When Li$_{2}$Cu$_{5}$Si$_{4}$O$_{14}$ in P$\bar{1}$, No. 2 is calculated with r²SCAN+U, the largest spin moment within a sphere is 0.73 μB. When orthorhombic La$_{2}$TiO$_{5}$ is calculated with DFT-r2SCAN, the vibrational free energy (50 K) is 59 meV/atom, the vibrational free energy (100 K) is 57 meV/atom, the vibrational free energy (200 K) is 46 meV/atom, the vibrational free energy (298 K) is 27 meV/atom, the vibrational free energy (600 K) is -68 meV/atom and the vibrational free energy (1000 K) is -251 meV/atom. We ran r²SCAN+rVV10 on MnSbSe4 in C2/m and found that its rms displacement at 298 K (Se, a) is 0.111 Å, its rms displacement at 298 K (Se, b) is 0.100 Å and its rms displacement at 298 K (Se, c) is 0.105 Å. We ran DFT-r2SCAN on SrMgCr(PO4)2 in P-1 and found that its largest atomic moment is 2.99 μB, its magnetisation is 0.00 T and its lead of parallel spins over the best other order is -72 meV per magnetic atom. When AgAuAl2Te4 in I-42m is calculated with DFT-HSE06, the calculated least direct gap is 1.16 eV, the calculated band gap with spin-orbit coupling is 0.96 eV and the calculated least direct gap with spin-orbit coupling is 0.96 eV. When manganese indium chromium selenide (Mn$_{2}$InCr$_{3}$Se$_{8}$) in R$\bar{3}$m, No. 166 is calculated with DFT-r2SCAN, the bulk modulus is 70 GPa. We ran DFT-r2SCAN on W$_{2}$CoPt intermetallic in I4/mmm, No. 139 and found that its shear modulus is 125 GPa, its Young's modulus is 327 GPa, its Poisson ratio is 0.31, its density is 18.1 g/cm³, its hydrostatic bulk modulus is 283 GPa and its universal anisotropy index is 2.2. We ran DFT-r2SCAN on Rh$_{2}$Cu$_{3}$Zn$_{3}$ intermetallic in Pmmm, No. 47 and found that its electron phonon coupling lambda is 0.17, its three lowest branches share of lambda is 36 %, its superconducting temperature is 0.00 K, its superconducting temperature anisotropic is 0.00 K, its Sommerfeld coefficient with phonon enhancement is 5.8 mJ/(K² mol of formula units) and its states of both spins at Fermi level is 0.26 per eV per atom. When potassium mercury fluoride (KHg$_{3}$F$_{7}$) in C2/m, No. 12 is calculated with r²SCAN with spin–orbit coupling, the r2SCAN gap with the coupling is 1.51 eV. We ran r²SCAN+U on SrCrTi(PO$_{4}$)$_{3}$ in R3c, No. 161 and found that its field gradient Vzz (P) is -1.59 ×10²¹ V/m² and its field gradient's asymmetry (P) is 0.80. We ran DFT-HSE06 on dirubidium carbonate in P2$_{1}$/c, No. 14 and found that its electronic permittivity is 2.29, its refractive index is 1.51, its birefringence is 0.099, its reflectance below the gap is 0.042 and its electronic polarisability is 7.75 Å³ per formula unit. We ran r²SCAN+rVV10 shifted to the HSE06 gap on CrSbSe3 in P21/m and found that its calculated onset above band gap is 0.27 eV, its onset of direct absorption at 10 per μm is 1.05 eV, its direct absorption at 589 nm is 28 per μm and its efficiency of an ideal solar cell 0.5 μm thick by direct absorption is 9.4 %.